DFT results

Ag$_2$Zn$_3$ in I4/mmm by DFT-r2SCAN => real part of the dielectric function at 633 nm -13, imaginary permittivity ε″ at 633 nm 17
YMgAl$_2$ in P4/mmm by DFT-r2SCAN => real part of the dielectric function at 633 nm 2.2, imaginary permittivity ε″ at 633 nm 29
Zr$_2$Ni$_2$Ga in Immm by DFT-r2SCAN => real part of the dielectric function at 633 nm -3.8, imaginary permittivity ε″ at 633 nm 18
Ba3Ga2SnSi in Imm2 by DFT-r2SCAN => real part of the dielectric function at 633 nm 8.6, imaginary permittivity ε″ at 633 nm 14
Ti$_4$CuZn in P4/mmm by DFT-r2SCAN => real part of the dielectric function at 633 nm 2.8, imaginary permittivity ε″ at 633 nm 28
ScSi in Pnma by DFT-r2SCAN => real part of the dielectric function at 633 nm 5.7, imaginary permittivity ε″ at 633 nm 16
CuAgGa$_2$ in R3m by DFT-r2SCAN => real part of the dielectric function at 633 nm -22, imaginary permittivity ε″ at 633 nm 18
Ca$_2$Rh$_3$IrSi$_4$ in P$\bar{4}$m2 by DFT-r2SCAN => real part of the dielectric function at 633 nm -6.3, imaginary permittivity ε″ at 633 nm 14
CaRh12B6 in R-3m by DFT-r2SCAN => real part of the dielectric function at 633 nm -5.3, imaginary permittivity ε″ at 633 nm 23
NaLaPd2In4 in Amm2 by DFT-r2SCAN => real part of the dielectric function at 633 nm -2.4, imaginary permittivity ε″ at 633 nm 17
YPdPtAl in P$\bar{3}$m1 by DFT-r2SCAN => real part of the dielectric function at 633 nm -5.8, imaginary permittivity ε″ at 633 nm 9.0
YMgGa in P6$_3$/mmc by DFT-r2SCAN => real part of the dielectric function at 633 nm 7.1, imaginary permittivity ε″ at 633 nm 27
AlB2-type ThSi$_2$ by DFT-r2SCAN => real part of the dielectric function at 633 nm -16, imaginary permittivity ε″ at 633 nm 19
YbAuIn$_2$ in Cmcm by DFT-r2SCAN => real part of the dielectric function at 633 nm -2.6, imaginary permittivity ε″ at 633 nm 24
SrRuPdGe$_2$ in I$\bar{4}$m2 by DFT-r2SCAN => real part of the dielectric function at 633 nm 2.5, imaginary permittivity ε″ at 633 nm 15
Sc$_4$NiPt$_3$ in Pmmm by DFT-r2SCAN => real part of the dielectric function at 633 nm -5.3, imaginary permittivity ε″ at 633 nm 7.8
Nb$_4$MoIr$_5$ in P4/mmm by DFT-r2SCAN => real part of the dielectric function at 633 nm 12, imaginary permittivity ε″ at 633 nm 27
Pd$_4$Pt$_2$B in Fddd by DFT-r2SCAN => real part of the dielectric function at 633 nm -11, imaginary permittivity ε″ at 633 nm 18
Ca$_2$Pd$_2$Cu in C2/c by DFT-r2SCAN => real part of the dielectric function at 633 nm -4.2, imaginary permittivity ε″ at 633 nm 12
Sc$_2$MgMo in Pmmm by DFT-r2SCAN => real part of the dielectric function at 633 nm 1.7, imaginary permittivity ε″ at 633 nm 16
Ba$_5$Al$_5$Ge in P$\bar{6}$m2 by DFT-r2SCAN => real part of the dielectric function at 633 nm 2.6, imaginary permittivity ε″ at 633 nm 20
RhPdGa$_2$ in P4/mmm by DFT-r2SCAN => real part of the dielectric function at 633 nm -1.8, imaginary permittivity ε″ at 633 nm 12
CaNi$_4$Sn$_{12}$ in Im$\bar{3}$ by DFT-r2SCAN => real part of the dielectric function at 633 nm -9.7, imaginary permittivity ε″ at 633 nm 31
monoclinic Y6AuTe5 in C2/m by r2SCAN+rVV10 => real part of the dielectric function at 633 nm 1.4, imaginary permittivity ε″ at 633 nm 7.4